First-principles data

| crystal | space group | theory | remark | result |
|---|---|---|---|---|
| monoclinic europium niobium oxide Eu$_{3}$NbO$_{6}$ | P2$_{1}$/c | r2SCAN meta-GGA | - | total spin moment per formula unit 20.0 μB |
| trigonal bismuth nickel sulfide Bi$_{2}$Ni$_{2}$S$_{5}$ | P3 | r2SCAN+rVV10 | - | magnetic moment per formula unit 0.00 μB |
| hexagonal lanthanum germanide La$_{5}$Ge$_{3}$ | P6$_{3}$/mcm | BLYP | - | total magnetic moment per formula unit 0.00 μB |
| orthorhombic rubidium chromium selenide Rb$_{2}$CrSe$_{2}$ | Ibam | r2SCAN+rVV10 | - | total spin moment 0.00 μB/formula unit |
| trigonal intermetallic Rh$_{4}$NiPt$_{5}$ | P3m1 | HSE06 hybrid DFT | another spin order may be lower | magnetic moment 9.90 μB/formula unit |
| monoclinic Ag$_{2}$HgGeTe$_{3}$S | Cm | r2SCAN+rVV10 | - | net magnetic moment 0.00 μB/formula unit |
| orthorhombic magnesium titanium oxide Mg$_{6}$TiO$_{8}$ | Cmcm | HSE06 hybrid DFT | - | total spin moment 0.00 μB/formula unit |
| hexagonal magnesium titanium nitride Mg$_{2}$Ti$_{3}$N$_{2}$ | P6$_{3}$/mmc | r2SCAN meta-GGA | - | total spin moment 0.00 μB/formula unit |